First-principles data

tetragonal Ga2PoSe4 (I4/m); r2SCAN+rVV10 shifted to the HSE06 gap; static refractive index n(0): 2.94; clamped-ion dielectric permittivity ε(∞): 8.62; refractive index n (λ = 589 nm): 3.30; long-wavelength Δn: 0.458; double refraction for 589 nm light: 0.705; photon energy at which the direct absorption coefficient reaches 1 μm⁻¹: 2.59 eV
rhombohedral In3AlSb4 (R3m); PET-MAD-S 1.6 (machine-learned potential); lowest optical phonon frequency at Γ (imaginary shown as negative): 30.49 cm-1